Simulation summary

| Crystal | Space group | System | Functional | Remark | Result | measured |
|---|---|---|---|---|---|---|
| MgNiRh2 | I-4m2, no. 119 | - | r2SCAN+rVV10 | doubtful: the average over energy may be far from the value at the Fermi level itself, and can even change the other way | electronic density of states near the Fermi level (within about 0.4 eV) 0.975 states/eV per atom | - |
| Cr5N4Ta3 | P4mm, no. 99 | - | DFT-r2SCAN | - | average Bader volume of Cr 11.3 Å^3; average Bader volume of Ta 11.7 Å^3; average Bader volume of N 9.9 Å^3 | - |
| BiMn2O6Sc | R3, no. 146 | - | r2SCAN+U | - | first-neighbor distance r(Mn–O) 1.91 Å; first-neighbor distance r(Sc–O) 2.12 Å; first-neighbor distance r(Bi–O) 2.35 Å | - |
| indium(III) fluoride | R-3c, no. 167 | r2SCAN-optimized structure | RPA | from fcc In | formation energy from the elements -2.69 eV atom⁻¹ | formation enthalpy -1189 kJ/mol |